First-principles data

hexagonal Ca6IrSb2 in P-62m, No. 189 was studied in r²SCAN+rVV10, where its energy above the convex hull equals 31 meV/atom, its cohesion energy equals 3.74 eV atom⁻¹, its density of states at the Fermi level equals 0.42 per eV per atom, its γ_bare equals 8.91 mJ/(mol K²), its mass per unit volume equals 4.33 g/cc and its SOC-corrected formation energy equals -0.795 eV atom⁻¹.
tetragonal YMg3Au4 in P4/mmm, No. 123 was studied in r²SCAN, where its energy above the convex hull equals 35 meV/atom, its cohesion energy equals 3.55 eV atom⁻¹, its density of states at the Fermi level equals 0.39 per eV per atom, its γ_bare equals 7.44 mJ/(mol K²), its mass per unit volume equals 10.31 g/cc and its SOC-corrected formation energy equals -0.692 eV atom⁻¹.
Within PBEsol+DMFT, orthorhombic ZrMo2Si6 in C222, No. 21 is found to have a Sommerfeld coefficient γ of 4.761 mJ/(mol K²).
monoclinic K2Sb(CO3)(PO4) in P2_1/m, No. 11 was studied in r²SCAN, where its vibrational entropy at 50 K equals 32 J/(mol K), its vibrational entropy at 100 K equals 91 J/(mol K), its vibrational entropy at 200 K equals 192 J/(mol K), its vibrational entropy at 298 K equals 268 J/(mol K), its vibrational entropy at 600 K equals 433 J/(mol K) and its vibrational entropy at 1000 K equals 572 J/(mol K).
monoclinic Lu6Ge4O17 in P2/c, No. 13 was studied in r²SCAN, where its constant-volume heat capacity (Cv, 50 K) equals 97 J/(mol K), its constant-volume heat capacity (Cv, 100 K) equals 235 J/(mol K), its constant-volume heat capacity (Cv, 200 K) equals 413 J/(mol K), its constant-volume heat capacity (Cv, 298 K) equals 508 J/(mol K), its constant-volume heat capacity (Cv, 600 K) equals 618 J/(mol K) and its constant-volume heat capacity (Cv, 1000 K) equals 653 J/(mol K).
orthorhombic Sr2AgN in Cmcm, No. 63 was studied in r²SCAN, where its energy above the convex hull equals 10 meV/atom, its cohesion energy equals 3.34 eV atom⁻¹, its density of states at the Fermi level equals 0.09 per eV per atom, its γ_bare equals 0.88 mJ/(mol K²) and its mass per unit volume equals 5.10 g/cc.
Within PBEsol+DMFT, tetragonal Mn3Rh in P-4m2, No. 115 is found to have a Sommerfeld coefficient γ of 54.64 mJ/(mol K²).
La6GeSb5 in C2/m was studied in r²SCAN+rVV10, where its energy above the convex hull equals 55 meV/atom, its cohesion energy equals 4.99 eV atom⁻¹, its density of states at the Fermi level equals 0.53 per eV per atom, its γ_bare equals 14.9 mJ/(mol K²), its mass per unit volume equals 6.16 g/cc and its SOC-corrected formation energy equals -1.381 eV atom⁻¹.
La3Co2In3 in C2/m was studied in r²SCAN, where its energy above the convex hull equals 91 meV/atom, its cohesion energy equals 3.96 eV atom⁻¹, its density of states at the Fermi level equals 0.51 per eV per atom, its γ_bare equals 9.68 mJ/(mol K²) and its mass per unit volume equals 7.49 g/cc.
tetragonal Ba3Cu2Sc2O5S2 in I4/mmm, No. 139 was studied in r²SCAN, where its vibrational entropy at 50 K equals 50 J/(mol K), its vibrational entropy at 100 K equals 143 J/(mol K), its vibrational entropy at 200 K equals 300 J/(mol K), its vibrational entropy at 298 K equals 416 J/(mol K), its vibrational entropy at 600 K equals 641 J/(mol K) and its vibrational entropy at 1000 K equals 816 J/(mol K).
orthorhombic TaNb2W13 in Amm2, No. 38 was studied in PBEsol+DMFT, where its Sommerfeld coefficient γ equals 13.44 mJ/(mol K²).
tetragonal Y2TaMnSi2 in P-4m2, No. 115 was studied in r²SCAN, where its energy above the convex hull equals 62 meV/atom, its cohesion energy equals 5.41 eV atom⁻¹, its density of states at the Fermi level equals 0.44 per eV per atom, its γ_bare equals 6.18 mJ/(mol K²), its mass per unit volume equals 6.55 g/cc and its SOC-corrected formation energy equals -0.616 eV atom⁻¹.
tetragonal MnPt5As in P4/mmm, No. 123 was studied in r²SCAN, where its energy above the convex hull equals 0.0 meV/atom, its cohesion energy equals 5.36 eV atom⁻¹, its density of states at the Fermi level equals 0.40 per eV per atom, its γ_bare equals 6.65 mJ/(mol K²), its mass per unit volume equals 16.59 g/cc and its SOC-corrected formation energy equals -0.397 eV atom⁻¹.
orthorhombic NiPd4In in Cmmm, No. 65 (at 3 gigapascals) was studied in PBEsol+DMFT, where its Sommerfeld coefficient γ equals 27.222 mJ/(mol K²).
Within r²SCAN+U, quasi-harmonic to first order, at constant pressure, with the electrons' part, if any, YMoO3 in Pnma is found to have an isobaric heat capacity Cp at 300 K from r2SCAN with a Hubbard U correction of 100.0 J/(mol K).
SiO2-Li2O-Al2O3-SrO glass (14.8 mol% SrO, 14.2 mol% Li2O and 9.3 mol% Al2O3, balance SiO2) was studied in r²SCAN+rVV10 (remark: a learned potential made the glass), where its vibrational entropy at 300 K equals 1.91 k_B per atom and its zero-point vibrational energy equals 92.0 meV/atom.
MoPt2GeSi2 in Pmc21 was studied in r²SCAN, where its energy above the convex hull equals 10 meV/atom, its cohesion energy equals 5.58 eV atom⁻¹, its density of states at the Fermi level equals 0.19 per eV per atom, its γ_bare equals 2.70 mJ/(mol K²), its mass per unit volume equals 11.26 g/cc and its SOC-corrected formation energy equals -0.529 eV atom⁻¹.
rhombohedral Sc4PdCuGa2 in R-3m, No. 166 was studied in r²SCAN, where its energy above the convex hull equals 18 meV/atom, its cohesion energy equals 4.36 eV atom⁻¹, its density of states at the Fermi level equals 0.49 per eV per atom, its γ_bare equals 9.20 mJ/(mol K²) and its mass per unit volume equals 5.60 g/cc.
Within r²SCAN, hexagonal Y5Si3 in P6_3/mcm, No. 193 is found to have a vibrational entropy at 50 K of 25.6 J/(mol K), a vibrational entropy at 100 K of 88.0 J/(mol K), a vibrational entropy at 200 K of 193.6 J/(mol K), a vibrational entropy at 298 K of 266.4 J/(mol K), a vibrational entropy at 600 K of 400.8 J/(mol K) and a vibrational entropy at 1000 K of 502.4 J/(mol K).
tetragonal ScMg2Sn in P4/mmm, No. 123 was studied in r²SCAN, harmonic, at constant volume, where its lattice specific heat at 298 K in the harmonic approximation (r2SCAN) equals 93.2 J/(mol K).
orthorhombic Ba6Ag2Zn in Fmmm, No. 69 was studied in r²SCAN+rVV10, where its energy above the convex hull equals 3 meV/atom, its cohesion energy equals 2.53 eV atom⁻¹, its density of states at the Fermi level equals 0.97 per eV per atom, its γ_bare equals 20.61 mJ/(mol K²) and its mass per unit volume equals 4.81 g/cc.
Within r²SCAN+U, MnWO4 in P2/c is found to have a vibrational entropy at 50 K of 7.8 J/(mol K), a vibrational entropy at 100 K of 28.8 J/(mol K), a vibrational entropy at 200 K of 76.2 J/(mol K), a vibrational entropy at 298 K of 116.4 J/(mol K), a vibrational entropy at 600 K of 204.6 J/(mol K) and a vibrational entropy at 1000 K of 277.2 J/(mol K). In the lab, MnWO4 (P2/c) shows a standard entropy of 33.6 cal/(mol K) (298 K).
monoclinic La2PtGa2 in C2/m, No. 12 was studied in r²SCAN, where its energy above the convex hull equals 78 meV/atom, its cohesion energy equals 4.77 eV atom⁻¹, its density of states at the Fermi level equals 0.72 per eV per atom, its γ_bare equals 8.45 mJ/(mol K²), its mass per unit volume equals 8.10 g/cc and its SOC-corrected formation energy equals -0.917 eV atom⁻¹.
Within r²SCAN, LiSr2Pd4As3 in P-4m2 is found to have an energy above the convex hull of 16 meV/atom, a cohesion energy of 3.88 eV atom⁻¹, a density of states at the Fermi level of 0.44 per eV per atom, a γ_bare of 10.3 mJ/(mol K²) and a mass per unit volume of 7.12 g/cc.
Within PBEsol+DMFT, tetragonal Ru4Zn2GaGe in P4/mmm, No. 123 is found to have a Sommerfeld coefficient γ of 24.216 mJ/(mol K²).
monoclinic ZnInGaTe2Se2 in C2, No. 5 was studied in r²SCAN+rVV10, where its vibrational entropy at 50 K equals 46.9 J/(mol K), its vibrational entropy at 100 K equals 116.2 J/(mol K), its vibrational entropy at 200 K equals 216.3 J/(mol K), its vibrational entropy at 298 K equals 281.4 J/(mol K), its vibrational entropy at 600 K equals 401.1 J/(mol K) and its vibrational entropy at 1000 K equals 489.3 J/(mol K).
HfIrPdZn in F-43m was studied in r²SCAN, where its energy above the convex hull equals 80 meV/atom, its cohesion energy equals 5.51 eV atom⁻¹, its density of states at the Fermi level equals 0.46 per eV per atom, its γ_bare equals 4.28 mJ/(mol K²), its mass per unit volume equals 14.3 g/cc and its SOC-corrected formation energy equals -0.738 eV atom⁻¹.
Within r²SCAN, L12 Cu3Al is found to have a mean atomic volume V_at (T = 300 K) of 12.26 Å³ per atom, a density ρ at T = 300 K of 7.37 g/cc, a B_static of 151 GPa, a volumetric elastic modulus at 0 K of 147 GPa, a volumetric elastic modulus at 300 K of 142 GPa and a Cp at 300 K of 96.0 J/(mol K). Experiment gives Cu3Al (phase not stated) a heat capacity of 96.4 J/(mol K) (298 K).
Within r²SCAN, Rb2TiSi3O9 in P63/m is found to have a vibrational entropy at 50 K of 27 J/(mol K), a vibrational entropy at 100 K of 86 J/(mol K), a vibrational entropy at 200 K of 195 J/(mol K), a vibrational entropy at 298 K of 286 J/(mol K), a vibrational entropy at 600 K of 494 J/(mol K) and a vibrational entropy at 1000 K of 669 J/(mol K).
Within r²SCAN, hexagonal Zr5CoBi3 in P6_3/mcm, No. 193 is found to have an energy above the convex hull of 0.0 meV/atom, a cohesion energy of 4.90 eV atom⁻¹, a density of states at the Fermi level of 0.64 per eV per atom, a γ_bare of 13.68 mJ/(mol K²), a mass per unit volume of 9.61 g/cc and a SOC-corrected formation energy of -0.417 eV atom⁻¹.
Within PBEsol+DMFT, CoGe2 in I4/mcm is found to have a Sommerfeld coefficient γ of 3.993 mJ/(mol K²).
trigonal SrLaOsO6 in P-31c, No. 163 was studied in r²SCAN, where its energy above the convex hull equals 95 meV/atom, its cohesion energy equals 5.72 eV atom⁻¹, its density of states at the Fermi level equals 0.49 per eV per atom, its γ_bare equals 10.35 mJ/(mol K²), its mass per unit volume equals 6.08 g/cc and its SOC-corrected formation energy equals -2.289 eV atom⁻¹.